First-principles data

HoPdBi (F-43m) by r2SCAN -> Bi 6p PDOS per atom integrated over occupied states 3.7, EF-referenced center of mass of the occupied Bi 6p partial DOS -3.31 eV
Al8Y (#139) by r2SCAN -> Y 4d PDOS per atom integrated over occupied states 2.6, EF-referenced center of mass of the occupied Y 4d partial DOS -2.55 eV, Al 3p PDOS per atom integrated over occupied states 2.0, EF-referenced center of mass of the occupied Al 3p partial DOS -4.14 eV
IrRh6V2 (#12) by r2SCAN -> V 3d PDOS per atom integrated over occupied states 3.8, EF-referenced center of mass of the occupied V 3d partial DOS -2.29 eV, Rh 4d PDOS per atom integrated over occupied states 8.2, EF-referenced center of mass of the occupied Rh 4d partial DOS -3.04 eV, Ir 5d PDOS per atom integrated over occupied states 7.8, EF-referenced center of mass of the occupied Ir 5d partial DOS -3.74 eV
PbAgHo (#186) by r2SCAN -> Ho 5d PDOS per atom integrated over occupied states 2.1, EF-referenced center of mass of the occupied Ho 5d partial DOS -2.52 eV, Ag 4d PDOS per atom integrated over occupied states 9.7, EF-referenced center of mass of the occupied Ag 4d partial DOS -5.59 eV, Pb 6s PDOS per atom integrated over occupied states 1.5, EF-referenced center of mass of the occupied Pb 6s partial DOS -9.45 eV
CuLaBaTeSeS (#62) by r2SCAN+rVV10 -> Ba 5p PDOS per atom integrated over occupied states 6.0, mean energy of the filled barium 5p states measured from the valence band edge -12.99 eV, La 5d PDOS per atom integrated over occupied states 1.8, La 4f PDOS per atom integrated over occupied states 0.2, mean energy of the filled lanthanum 4f states measured from the valence band edge -1.51 eV, Cu 3d PDOS per atom integrated over occupied states 9.8
GaFe14Ti (#65) by r2SCAN -> Ga 4p PDOS per atom integrated over occupied states 2.9, EF-referenced center of mass of the occupied Ga 4p partial DOS -3.71 eV
Sr5BaAs4 (#12) by r2SCAN+rVV10 -> Ba 5p PDOS per atom integrated over occupied states 6.0, mean energy of the filled barium 5p states measured from the valence band edge -14.01 eV, As 4s PDOS per atom integrated over occupied states 1.8, mean energy of the filled arsenic 4s states measured from the valence band edge -9.95 eV, As 4p PDOS per atom integrated over occupied states 4.9, mean energy of the filled arsenic 4p states measured from the valence band edge -1.94 eV
LaGaO2S (P4mm) by r2SCAN -> Ga 4p PDOS per atom integrated over occupied states 1.0, mean energy of the filled gallium 4p states measured from the valence band edge -3.95 eV, O 2p PDOS per atom integrated over occupied states 4.8, mean energy of the filled oxygen 2p states measured from the valence band edge -2.19 eV, S 3p PDOS per atom integrated over occupied states 4.7, mean energy of the filled sulfur 3p states measured from the valence band edge -1.40 eV
Pa2SrSe6 (#162) by r2SCAN+rVV10 -> Pa 6d PDOS per atom integrated over occupied states 2.7, Pa 5f PDOS per atom integrated over occupied states 1.7, mean energy of the filled protactinium 5f states measured from the valence band edge -0.89 eV, Se 4p PDOS per atom integrated over occupied states 4.5, mean energy of the filled selenium 4p states measured from the valence band edge -1.49 eV
AuTiSi2 (#63) by r2SCAN -> Ti 3d PDOS per atom integrated over occupied states 3.1, EF-referenced center of mass of the occupied Ti 3d partial DOS -1.92 eV, Au 5d PDOS per atom integrated over occupied states 9.5, EF-referenced center of mass of the occupied Au 5d partial DOS -5.97 eV, Si 3p PDOS per atom integrated over occupied states 3.0, EF-referenced center of mass of the occupied Si 3p partial DOS -4.33 eV
C8H20Cl4MoO2 (#14) by r2SCAN+rVV10 -> Mo 4d PDOS per atom integrated over occupied states 4.1, mean energy of the filled molybdenum 4d states measured from the valence band edge -3.03 eV, H 1s PDOS per atom integrated over occupied states 0.7, mean energy of the filled hydrogen 1s states measured from the valence band edge -5.49 eV, C 2p PDOS per atom integrated over occupied states 3.0, mean energy of the filled carbon 2p states measured from the valence band edge -5.42 eV
FeZr3N (#63) by r2SCAN -> Zr 4d PDOS per atom integrated over occupied states 2.9, EF-referenced center of mass of the occupied Zr 4d partial DOS -2.02 eV, Fe 3d PDOS per atom integrated over occupied states 6.8, EF-referenced center of mass of the occupied Fe 3d partial DOS -2.05 eV, N 2p PDOS per atom integrated over occupied states 4.1, EF-referenced center of mass of the occupied N 2p partial DOS -4.63 eV
LaBaLiTe3 (#63) by r2SCAN+rVV10 -> Ba 5p PDOS per atom integrated over occupied states 6.0, mean energy of the filled barium 5p states measured from the valence band edge -12.97 eV, La 5d PDOS per atom integrated over occupied states 1.9, La 4f PDOS per atom integrated over occupied states 0.2, mean energy of the filled lanthanum 4f states measured from the valence band edge -0.84 eV, Te 5s PDOS per atom integrated over occupied states 1.8
ScP5 (#11) by r2SCAN -> Sc 3d PDOS per atom integrated over occupied states 1.7, mean energy of the filled scandium 3d states measured from the valence band edge -1.93 eV, P 3p PDOS per atom integrated over occupied states 3.5, mean energy of the filled phosphorus 3p states measured from the valence band edge -3.79 eV
Zn2Pt3Ta (#123) by r2SCAN -> Ta 5d PDOS per atom integrated over occupied states 4.0, EF-referenced center of mass of the occupied Ta 5d partial DOS -3.00 eV, Pt 5d PDOS per atom integrated over occupied states 9.1, EF-referenced center of mass of the occupied Pt 5d partial DOS -3.92 eV, Zn 3d PDOS per atom integrated over occupied states 10, EF-referenced center of mass of the occupied Zn 3d partial DOS -7.58 eV
Fe3Zr2Sc (#123) by r2SCAN -> Sc 3d PDOS per atom integrated over occupied states 1.9, EF-referenced center of mass of the occupied Sc 3d partial DOS -1.52 eV, Zr 4d PDOS per atom integrated over occupied states 3.2, EF-referenced center of mass of the occupied Zr 4d partial DOS -2.06 eV, Fe 3d PDOS per atom integrated over occupied states 6.9, EF-referenced center of mass of the occupied Fe 3d partial DOS -1.69 eV